Calculated properties

ScZrZn2 in Fm-3m by HSE -> cell volume 297.9 Å³, number of atoms in the cell 16
KTl3F6 (potassium thallium fluoride) in R3, No. 146 by HSE -> cell volume (hexagonal axes, 30 atoms) 626.4 Å³, volume per atom 20.88 Å³
hexagonal GaP by GGA-PBEsol -> cell volume 80.26 Å³, number of atoms in the cell 4
Cd3S3Te2Zn2 in I-4m2, No. 119 by HSE -> cell volume 535.2 Å³, number of formula units Z 2
CsFeZnP2 in P21/c by GGA-PBE -> cell volume 465.4 Å³, number of formula units Z 4
AsBr4Cs in P2_1/c, No. 14 by r²SCAN+rVV10 -> cell volume (24 atoms) 852.7 Å³
Ca3Mg2Ge4 (calcium magnesium germanide) in C2/m, No. 12 by r²SCAN -> cell volume (18 atoms) 418.9 Å³
Ga2Sc5InN8 (gallium scandium indium nitride) in P1, No. 1 by GGA-PBE -> cell volume (16 atoms) 216.1 Å³
La2CdCu in P4/mmm by GAM -> cell volume (4 atoms) 116.5 Å³, volume per atom 29.12 Å³
Zr5RuSb3 in P63/mcm by r²SCAN -> cell volume 383.8 Å³, number of atoms in the cell 18
intermetallic SrLiZn2Ga in Imm2, No. 44 by r²SCAN+SOC -> cell volume 211.4 Å³, number of formula units Z 2
YAlC (yttrium aluminum carbide) in Cmcm, No. 63 by OFR2 -> cell volume 193.6 Å³, number of formula units Z 4, volume per atom 16.13 Å³
In3AlP4 (indium aluminum phosphide) in P-43m, No. 215 by r²SCAN -> cell volume 194.2 Å³, number of formula units Z 1
chalcopyrite CuGaTe2 in I-42d, No. 122 by GGA-PBEsol -> cell volume (Z = 4) 428.9 Å³, volume per atom 26.81 Å³
intermetallic Ce2ReAl3 in P6_3/mmc, No. 194 by r²SCAN -> cell volume 239.4 Å³, number of atoms in the cell 12
intermetallic Y2TaCo2 in Immm, No. 71 by GGA-PBEsol -> cell volume (Z = 2) 186.4 Å³
BaY2Ni2O7 in I4/mmm by PBE+U -> cell volume (24 atoms) 295.0 Å³
La7Pd3 in P63mc by r²SCAN -> cell volume 616.0 Å³, number of atoms in the cell 20
NaBaGaF6 (sodium barium gallium fluoride) in P312, No. 149 by GGA-PBE -> cell volume (Z = 1) 151.4 Å³, volume per atom 16.82 Å³
B2BaO6Zr in R-3c, No. 167 by r²SCAN -> cell volume (hexagonal axes, Z = 6) 789.0 Å³
GeO2 in I4_1/amd, No. 141 by GGA-PBEsol -> cell volume (12 atoms) 126.2 Å³
GaY3N4 (gallium yttrium nitride) in P3m1, No. 156 by GGA-PBEsol -> cell volume 127.9 Å³, number of atoms in the cell 8
CdO8P2Th in Pc, No. 7 by r²SCAN -> cell volume (24 atoms) 287.3 Å³
Heusler Co2SiV by r²SCAN -> cell volume (Z = 4) 178.6 Å³